formula & symmetry & method & result \\
\hline
FeHfZrS5 & P21/m & r2SCAN+rVV10 & cell volume V (Z = 6) 1069 Å³ \\
Ba3O2Se & I4/mmm & vdW-DF-cx & cell volume V (Z = 2) 324.0 Å³ \\
LaMg14Al & P-6m2 & DFT (r2SCAN) & cell volume V 377.3 Å³; number of formula units Z 1; volume per atom 23.58 Å³ \\
CrB-type scandium monosilicide & Cmcm & DFT (r2SCAN) & cell volume V 144.6 Å³; number of formula units Z 4 \\
Ca2V3O8 & C2/m & SevenNet-l3i5 (machine-learned potential) & cell volume V 326.2 Å³; number of atoms in the cell 26 \\
MnFeO2 & Fdd2 & r2SCAN+U & cell volume V 407.7 Å³; number of formula units Z 8 \\
SrZn2Sn2 & P4/nmm & DFT (r2SCAN) & cell volume V 243.6 Å³; number of atoms in the cell 10; volume per atom 24.36 Å³ \\
silicon carbide & P63mc & DFT (PBEsol) & cell volume V (32 atoms) 331.2 Å³ \\
Cu3As & Pm-3m & WC & cell volume V (4 atoms) 92.76 Å³ \\
Sr2MnRh3As4 & P-4m2 & DFT (r2SCAN) & cell volume V (10 atoms) 192.1 Å³ \\
tetragonal cesium lead tribromide & - & r2SCAN+rVV10 & cell volume V (Z = 2) 395.0 Å³; volume per atom 39.50 Å³ \\
PmPd2Tl & Fm-3m & DFT (r2SCAN) & cell volume V 328.6 Å³; number of formula units Z 4 \\
cubic BaOsO3 & - & CHGNet 0.3.0 (machine-learned potential) & cell volume V 66.99 Å³; number of formula units Z 1 \\
Hf2SiC & P4/mmm & DFT (PBEsol) & cell volume V (Z = 1) 61.63 Å³ \\
InAsO2 & R-3m & DFT (LDA) & cell volume V (hexagonal axes) 171.6 Å³; number of formula units Z 3 \\
ordered Sn0.5Si0.125Ge0.375 & P3m1 & GFN1-xTB (tight binding) & cell volume V 224.7 Å³; number of atoms in the cell 8; volume per atom 28.09 Å³ \\